hybrid DFT (HSE06) gives Re_Ti in amorphous Ti–O (33.3 at.% Ti and 66.7 at.% O) (mean over sites) (remark: this method failed its lab check; a learned potential made the glass; the carrier often lies away from the defect) a transition level above valence band (0/-1) of 3.62 eV and a transition level below conduction band (0/-1) of 0.62 eV.
DD-RSH-CAM predicts that H_i in CsAg5Te3 [P4_2/mnm] has a transition level above valence band (+1/0) of 0.67 eV and a transition level below conduction band (+1/0) of 0.01 eV.
hybrid DFT (HSE06) predicts that H_i in ferroelectric lithium niobate [R3c] has a transition level above valence band (+1/0) of 4.34 eV, a transition level below conduction band (+1/0) of 0.78 eV, a transition level above valence band (0/-1) of 4.79 eV and a transition level below conduction band (0/-1) of 0.33 eV.
DD-RSH-CAM predicts that Bi on W's site in Bi2W2O9 [Pbcn] has a transition level above valence band (0/-1) of 1.38 eV and a transition level below conduction band (0/-1) of 2.81 eV.
PBE0 gives the (H_i–V_O) defect complex in bixbyite indium oxide (remark: the atom fills the vacancy) a transition level above valence band (+3/+1) of 2.41 eV.
hybrid DFT (HSE06) predicts that Mg vacancy in MgCd2Te3 [Cc] (remark: further charges may be stable) has a transition level above valence band (+2/0) of 0.41 eV, a transition level below conduction band (+2/0) of 1.74 eV, a transition level above valence band (0/-2) of 0.78 eV and a transition level below conduction band (0/-2) of 1.37 eV.
hybrid DFT (HSE06) predicts that the (Ti_Zr–N_O) defect complex in monoclinic zirconia [P2_1/c] (remark: N_O–Ti_Zr(+7) may not be converged; N_O–Ti_Zr(+5) may not be converged) has a transition level above valence band (+7/+5) of 0.34 eV and a transition level below conduction band (+7/+5) of 4.87 eV.
hybrid DFT (HSE06) gives O_i in H-type lanthanum disilicate [P-1] a transition level above valence band (+2/+1) of 0.61 eV, a transition level below conduction band (+2/+1) of 6.27 eV, a transition level above valence band (+1/0) of 1.27 eV, a transition level below conduction band (+1/0) of 5.61 eV, a transition level above valence band (0/-2) of 2.56 eV and a transition level below conduction band (0/-2) of 4.32 eV.